[r²SCAN] Cu₂PtMn (P4/mmm), at 5 GPa: magnetic moment = 1.16 μB per atom
[r²SCAN] GaMnRu₂ (Fm-3m), on the lattice of Co2MnGa: magnetic moment = 0.54 μB per atom
[r²SCAN] Co₅Mn₂GeB₂ (P4/mbm): magnetic moment = 1.01 μB per atom
[r2SCAN+rVV10] MnCl3 (R-3): magnetic moment = 1.00 μB per atom
[HSE] CoKO₂ (P4/nmm) (remark: not the ground state): magnetic moment = 1.00 μB per atom
[DFT-LDA] TiMn₂FeO₆ (R3): magnetic moment = 0.58 μB per atom
[r²SCAN] CuNa₂F₄ (P2₁/c): magnetic moment = 0.14 μB per atom
[GGA-PBEsol] FeAgCl₃I (P1): magnetic moment = 0.83 μB per atom
[r2SCAN+rVV10] Au₅AgSe₃ (P2₁/m): magnetic moment = 0.00 μB per atom
[r2SCAN+U] NpAgTl₂Br₈ (P2/m): magnetic moment = 0.26 μB per atom
[r2SCAN+rVV10] In₃AuLa₂ (Pmm2) (remark: the magnetic order is undecided): magnetic moment = 0.07 μB per atom
[r²SCAN] In₂HfSc (P4/mmm): magnetic moment = 0.00 μB per atom
[r2SCAN+U] BaVSi2O7 (Cmcm): magnetic moment = 0.00 μB per atom
[r2SCAN+rVV10] Y2C (P-3m1): magnetic moment = 0.00 μB per atom
[r²SCAN] BaLi₂I₄ (Cccm): magnetic moment = 0.00 μB per atom
[r²SCAN] GaFeHf (Amm2): magnetic moment = 0.22 μB per atom
[r²SCAN] Co₄YCa (F-43m): magnetic moment = 0.82 μB per atom
[r²SCAN] NiVBaAs₂ (I-4m2): magnetic moment = 0.22 μB per atom
[r²SCAN] Zr₂MgSc₅ (P-1): magnetic moment = 0.00 μB per atom
[r2SCAN+U] V₂AuO₆ (C2/c): magnetic moment = 0.00 μB per atom
[r²SCAN] Pd₂CoTi (P4/mmm): magnetic moment = 0.21 μB per atom
[r2SCAN+U] CrY₃O₆ (R-3): magnetic moment = 0.30 μB per atom
[r²SCAN] V6Mo13N20 (P-3): magnetic moment = 0.00 μB per atom
[r2SCAN+D3(BJ)-ATM] Pt₂TiMg (P4/mmm): magnetic moment = 0.15 μB per atom
[r2SCAN+rVV10] CaBa₂O₂I₂ (I4/mmm): magnetic moment = 0.00 μB per atom
[r2SCAN+rVV10] Cs₄Te₃SeS₂ (P-1): magnetic moment = 0.00 μB per atom
[r²SCAN] Ta₃HfCu₃O₁₂ (P2/c) (remark: the magnetic order is undecided): magnetic moment = 0.11 μB per atom
[r2SCAN+U+rVV10] ordered Hf₀.₅Ti₀.₅Cl₃ (P-31c): magnetic moment = 0.00 μB per atom
[r²SCAN] AlFeRh₂ (I4/mmm): magnetic moment = 1.14 μB per atom
[SCAN] scandium aluminate perovskite (Pnma): magnetic moment = 0.00 μB per atom
[r2SCAN+U] Ni₂Cd₂PbO₆ (C2/m): magnetic moment = 0.00 μB per atom
[r²SCAN] phase II sodium sulphate: magnetic moment = 0.00 μB per atom